DFT results

DFT-r2SCAN predicts that tetragonal W<sub>5</sub>Si<sub>3</sub> has an imaginary dielectric function ε<sub>2</sub> (interband only) at 3 eV of 21 and an imaginary dielectric function ε<sub>2</sub> (interband only) at 5 eV of 13.
r²SCAN+rVV10 with HSE06 band edges gives the cubic CdS(110)/Ba<sub>3</sub>P<sub>2</sub>O<sub>8</sub>(01-15) interface a valence band offset ΔE<sub>v</sub> (positive if lower in the substrate) of 1.74 eV and a conduction band offset ΔE<sub>c</sub> (positive if lower in the substrate) of -3.21 eV.
DFT-r2SCAN predicts that La<sub>2</sub>Pd<sub>2</sub>In<sub>3</sub> (C2/m, #12) has a CIE 1976 lightness of 80, a CIE a* of 1, a b* value of 6 and a chroma C* of 6.
DFT-r2SCAN predicts that TiRh<sub>4</sub>Ga<sub>3</sub> (P4/mmm, #123) (remark: metallic, and in good metals electrons carry most of the heat) has a bulk modulus divided by modulus of rigidity of 3.25, a longitudinal wave speed c<sub>L</sub> of 5.47 km/s, a shear wave velocity of 2.56 km/s, an average acoustic velocity of 2.88 km/s, a Debye temperature θ<sub>D</sub> of 358 K and a lower limit of lattice thermal conductivity of 1.0 W/(m K).
DFT-HSE06 gives substitutional N on the O site (N<sub>O</sub>) in Mg<sub>2</sub>ZnO<sub>3</sub> (P-3m1, #164) (site 2d at 1/3 2/3 0.83) an ε(2+/+) − E<sub>v</sub> of 0.06 eV, an E<sub>c</sub> − ε(2+/+) of 4.90 eV, an ε(+/0) − E<sub>v</sub> of 0.91 eV, an E<sub>c</sub> − ε(+/0) of 4.06 eV, an ε(0/-) − E<sub>v</sub> of 1.73 eV and an E<sub>c</sub> − ε(0/-) of 3.24 eV.
r²SCAN+rVV10 with HSE06 band edges gives a PtSeS/PdSe<sub>2</sub> van der Waals heterostructure a conduction band offset ΔE<sub>c</sub> (positive if lower in the bottom layer) of -0.726 eV.
r²SCAN + spin-orbit coupling predicts that SrGeO3 (Pm-3m) (remark: The undoped crystal's own electrons and holes change the coefficient by 10 μV/K or more up to 10¹⁹ per cm³ at 900 K, and the second set's often at heavier doping and lower temperature too. Those values hang on the gap, and on giving electrons and holes the same relaxation time. r2SCAN usually makes a gap too narrow. HSE06 gives these bands a gap of 2.01 eV) has an undoped conductivity σ divided by scattering time τ at 600 K of 0.0011 ×10¹⁸ per Ω m s and an undoped conductivity σ divided by scattering time τ at 900 K of 0.041 ×10¹⁸ per Ω m s.
DFT-r2SCAN gives Ag<sub>2</sub>CuAlO<sub>4</sub> (P2/m, #10) a VB1–VB2 splitting in the spin channel of the VBM of 0.00 eV.
DFT-r2SCAN gives LaAg<sub>2</sub>Al (P6<sub>3</sub>/mmc, #194) a ρλ figure of merit along the worst transport axis of 29.5 ×10⁻¹⁶ Ω m².
DFT-r2SCAN gives Fr<sub>2</sub>HoAgF<sub>6</sub> (Fm-3m, #225) a nearest-neighbour bond length d(Ho–F) of 2.16 Å, a nearest-neighbour bond length d(Ag–F) of 2.48 Å and a nearest-neighbour bond length d(Fr–F) of 3.28 Å.
r²SCAN+U, scaled to measurement predicts that ZnBeF<sub>4</sub> (I4<sub>1</sub>/amd, #141) has a photoluminescence (PL) emission energy of divalent manganese from r2SCAN with a Hubbard U correction of 2.38 eV.
MACE-MPA-0+D3(BJ) (machine-learned potential) gives C<sub>3</sub>H<sub>3</sub>IN<sub>2</sub>O<sub>3</sub> (P2<sub>1</sub>/m, #11) (at 1.5 GPa) a lowest Γ-point phonon frequency excluding acoustic modes (imaginary reported as negative) of 42.01 1/cm.
DFT-r2SCAN predicts that LaRh<sub>3</sub>BP (Cmcm, #63) has a La-5d N(E<sub>F</sub>) per eV per La atom of 0.28, a La-4f N(E<sub>F</sub>) per eV per La atom of 0.045, a Rh-4d N(E<sub>F</sub>) per eV per Rh atom of 0.32, a B-2p N(E<sub>F</sub>) per eV per B atom of 0.11 and a P-3p N(E<sub>F</sub>) per eV per P atom of 0.29.
DFT-r2SCAN gives La3Au2Zn2Si4 (Immm) a nearest-neighbour spacing d(Si–Si) of 2.40 Å, a nearest-neighbour bond length d(Au–Si) of 2.47 Å, a nearest-neighbour bond length d(Zn–Si) of 2.56 Å, a nearest-neighbour bond length d(La–Au) of 3.23 Å and a nearest-neighbour bond length d(La–Si) of 3.26 Å.
r²SCAN+rVV10 gives amorphous Si<sub>0.69</sub>Ba<sub>0.31</sub>O<sub>0.676</sub>N<sub>0.676</sub> (remark: a learned potential made the glass) a high-frequency dielectric constant ε<sub>∞</sub> of 3.35 and a static dielectric constant ε<sub>0</sub> of 10.5.
DFT-HSE06 gives La<sub>4</sub>V<sub>3</sub>O<sub>12</sub>(PO<sub>4</sub>) (P1, #1) a calculated E<sub>g</sub> (direct) of 5.15 eV and a calculated band-gap energy (incl. SOC) of 5.06 eV.